DFT results

compound, space group, functional, maximum phonon frequency ω_max at the Gamma point (no NAC) [cm-1], minimum optical vibrational frequency [cm-1], frequency ω for in-phase motion of hydrogen and its periodic copies [cm-1]
Zr2PdH2, "I4/mmm, no. 139", r2SCAN, 1178, 126, 1117